Calculated properties

Task: estimate the DFT-r2SCAN result for La4Ni8AgPtSb6 in I-42m.
Answer: cell volume V 783.4 Å³ and number of atoms in the cell 40

Task: estimate the PET-MAD-S 1.6 (machine-learned potential) result for KLiHgF6 in P312.
Answer: cell volume V 144.9 Å³ and number of atoms in the cell 9

Task: estimate the BLYP result for YCu2 in Imma.
Answer: cell volume V 232.8 Å³ and number of atoms in the cell 12

Task: estimate the DFT-r2SCAN result for TiSiN2O in Cc.
Answer: cell volume V (20 atoms) 281.6 Å³

Q: What does HSE03 give for LiCu3AgZn4 in Imm2?
A: The cell volume V is 250.2 Å³ and the number of formula units Z is 2.

Task: estimate the DFT-r2SCAN result for Hf2V3Mo in R-3m.
Answer: cell volume V (hexagonal axes) 298.4 Å³ and number of atoms in the cell 18

Q: What does DFT-r2SCAN give for PdCu2H2 in P-3m1?
A: The cell volume V (Z = 1) is 44.15 Å³.

Q: What does PET-MAD-S 1.6+D3(BJ) (machine-learned potential) give for In3Al2Sb5 in I-4m2?
A: The cell volume V is 642.9 Å³ and the number of formula units Z is 2.

Q: What does DFT (LDA) give for GeSi3 in C2/m?
A: The cell volume V is 321.1 Å³ and the number of formula units Z is 4.

Q: What does DFT-r2SCAN give for CeZnGe in P6_3/mmc?
A: The cell volume V (Z = 4) is 267.5 Å³.

Task: estimate the DFT-r2SCAN result for NdGd(BO3)2 in P2_1/m.
Answer: cell volume V 228.2 Å³ and number of formula units Z 2

Task: estimate the r2SCAN+U result for Na3PuO4(OH)2 in Fdd2.
Answer: cell volume V (Z = 8) 1203 Å³ and volume per atom 12.53 Å³

Q: What does DFT-PBE give for TiSi3C3Sn in P3m1?
A: The cell volume V (Z = 1) is 113.0 Å³ and the volume per atom is 14.12 Å³.

Task: estimate the DFT-PBEsol result for Ga7PSb6 in I-4m2.
Answer: cell volume V (28 atoms) 761.8 Å³

Q: What does DFT-r2SCAN give for W6B in Fmmm?
A: The cell volume V (28 atoms) is 408.5 Å³ and the volume per atom is 14.59 Å³.

Task: estimate the DFT-PBE result for Bi2O2Te in I4/mmm.
Answer: cell volume V (Z = 2) 209.0 Å³